compound; space group; functional; d_NN(As–Se) [Å]; d_NN(Na–Se) [Å]
Na₃AsSe₃; P2₁3; r2SCAN+rVV10; 2.41; 2.94